Crystal	Space group	Method	Calculated onset energy in excess of the band gap Eg [eV]	Optical absorption edge at 10 μm⁻¹ (direct transitions only) [eV]	Direct contribution to the absorption coefficient at 589 nm [per μm]	Limiting efficiency of a 0.5-micrometre-thick solar cell based on the direct absorption spectrum [%]
MnP5O15	P21/m	r2SCAN+U+rVV10 shifted to the HSE06 gap	0.01	3.11	0.00	9.7
Ba2SrNpS6	P21/c	r2SCAN+rVV10 shifted to the HSE06 gap	0.12	1.98	19	25.3
Mg2Mn3VS8	C2/m	r2SCAN shifted to the HSE06 gap	0.21	1.24	22	21.6
AgGaCr2O8·2H2O	P-1	r2SCAN shifted to the HSE06 gap	0.14	2.98	0.00	6.7
Ba2ZnZrTe5	Cmc21	r2SCAN+rVV10 shifted to the HSE06 gap	0.27	1.96	22	18.7
Fr2Rb5O2Br3	I4/mmm	r2SCAN+rVV10 shifted to the HSE06 gap	0.19	5.42	1.6	19.8
BaAg2SnSe4	Ama2	r2SCAN+rVV10 shifted to the HSE06 gap	0.37	2.47	3.7	19.5
Cs2PO4	P21/m	r2SCAN+rVV10 shifted to the HSE06 gap	0.07	1.57	0.00	19.6
LaTeCl	P4/nmm	r2SCAN shifted to the HSE06 gap with spin–orbit coupling	0.68	2.60	2.7	16.8
Cu2BeGeTe4	I-4	r2SCAN+rVV10 shifted to the HSE06 gap	0.40	1.55	34	16.3
Fe2InCl8	Cm	r2SCAN+U+rVV10 shifted to the HSE06 gap	0.18	1.39	0.00	14.7
AgCuIn2Te4	I-42m	r2SCAN+rVV10 shifted to the HSE06 gap	0.04	1.82	21	23.1
SrBeZr2N4	Cmcm	r2SCAN shifted to the HSE06 gap	0.76	2.79	0.15	11.8
Ti2Pt2InBi	I-42d	r2SCAN shifted to the HSE06 gap	0.31	1.75	73	24.4
MgCoSn2V3(PO4)6	P1	r2SCAN+U shifted to the HSE06 gap	0.01	1.98	18	16.6
ZrP2Se6	R3	r2SCAN+rVV10 shifted to the HSE06 gap	0.05	2.67	0.00	15.5
TiGeTe4	Cmc21	r2SCAN+rVV10 shifted to the HSE06 gap	0.26	1.37	24	20.7
HfS2	R-3m	r2SCAN+rVV10 shifted to the HSE06 gap	1.19	3.04	0.00	2.6
orthorhombic silver chromate	-	r2SCAN shifted to the HSE06 gap	0.07	2.61	0.00	11.1
BaMgBiI	R-3m	r2SCAN+rVV10 shifted to the HSE06 gap	0.23	2.45	3.4	20.4
CeFeCl6	C2/m	r2SCAN+U+rVV10 shifted to the HSE06 gap	0.21	1.98	1.3	22.0
RbAgZnTe2	Cmme	r2SCAN+rVV10 shifted to the HSE06 gap	0.27	3.02	0.00	8.3
CrV3O8	Cm	r2SCAN+U shifted to the HSE06 gap	0.04	0.75	11	22.6
Cs2NbTe3	Cmcm	r2SCAN+rVV10 shifted to the HSE06 gap	0.29	1.79	4.6	24.3